compound & space group & case & functional & remark & electronic density of states near the Fermi level (within about 0.2 eV) [states/eV per atom] \\
\hline
Br6 Cs2 Ta1 & P$\bar{3}$m1, No. 164 & (0001) surface plane, 6.3 Å thick & WC & - & 1.086 \\
Ba1 Bi1 Sb1 & Cmmm, No. 65 & at 4.5 GPa & MVS & doubtful & 0.252 \\